DFT (PBEsol) gives a substitutional iridium impurity at the iron site in CuAl2-type iron distannide (1 out of 8) (remark: not the ground state) an electronic density of states near the Fermi level (within about 0.4 eV) of 0.629 states/eV per atom, a spin polarization near EF of -32.60 %, a net μ_spin per cell of 9.594 μB and a largest local spin magnetic moment μ_spin of 1.724 μB. mBEEF gives a neutral Nb vacancy (3-fold site) in NbN [P-62m] (36-atom cell) an electronic density of states near the Fermi level (within about 0.4 eV) of 0.222 states/eV per atom.